Crystal; Symmetry; Method; Result
orthorhombic SnGe3Te4; Pmmm; r2SCAN+rVV10; "energy above the hull (EAH) 53 meV per atom; cohesive energy 3.28 eV atom⁻¹; N(EF) 0.012 per eV per atom; bare electronic specific heat coefficient γ 0.24 mJ/(mol K²); ρ_calc 6.37 g/cm3; formation energy E_f calculated with spin–orbit coupling (SOC) -0.061 eV atom⁻¹"
orthorhombic LaIrIn3 intermetallic; Pnma; DFT (r2SCAN); "energy above the hull (EAH) 37 meV per atom; cohesive energy 4.24 eV atom⁻¹; N(EF) 0.38 per eV per atom; bare electronic specific heat coefficient γ 4.45 mJ/(mol K²); ρ_calc 9.29 g/cm3; formation energy E_f calculated with spin–orbit coupling (SOC) -0.587 eV atom⁻¹"
Co3Pt2; P-3m1; PBEsol+DMFT; γel 85.30 mJ/(mol K²)
cubic VTaMoIr intermetallic; F-43m; PBEsol+DMFT; γel 10.096 mJ/(mol K²)